Simulation summary

Ni4P16W (space group C2/c, no. 15); r²SCAN; N(EF) 0.39 per eV per atom
AuCa2N (space group Cmcm, no. 63); r²SCAN; N(EF) 0.076 per eV per atom
AgIn2Y3 (space group P4/mmm, no. 123); r²SCAN; N(EF) 0.59 per eV per atom
Al4W3 (space group I4/mmm, no. 139); r²SCAN; N(EF) 0.57 per eV per atom
Ag2BaBi2O6 (space group C2/m, no. 12); r²SCAN; N(EF) 0.043 per eV per atom
Y2Co3Ge (space group P63/mmc); r²SCAN; N(EF) 0.47 per eV per atom
Zr5Zn (space group Cmmm); r²SCAN; N(EF) 0.88 per eV per atom
CoHf3Te2Ti3 (space group P-62m, no. 189); r²SCAN; N(EF) 0.59 per eV per atom
BiPSi (space group P3m1, no. 156); r2SCAN+rVV10; N(EF) 0.15 per eV per atom
CaNiPuS3 (space group Cmcm); r²SCAN; N(EF) 0.57 per eV per atom
TiSb2 (space group C2/m); r²SCAN; N(EF) 0.73 per eV per atom
AsBr12Nd7 (space group R-3, no. 148); r2SCAN+rVV10; N(EF) 0.17 per eV per atom
Ir6RhV (space group P4/mmm, no. 123); r²SCAN; N(EF) 0.86 per eV per atom
BaNi2Si2 (space group Cmcm, no. 63); r²SCAN; N(EF) 0.31 per eV per atom
Sr6P2ON (space group C2/m); r2SCAN+rVV10; N(EF) 0.26 per eV per atom
InLa2Sc (space group P2_1/m, no. 11); r²SCAN; N(EF) 0.77 per eV per atom
CrFe2V5 (space group I4/mmm, no. 139); r²SCAN; N(EF) 0.51 per eV per atom
AgAlAuCu (space group F-43m, no. 216); r²SCAN; N(EF) 0.25 per eV per atom
SrMg2Ga4 (space group Immm); r²SCAN; N(EF) 0.37 per eV per atom
CuFe3Ge2Zr3 (space group P-62m, no. 189); r²SCAN; N(EF) 0.36 per eV per atom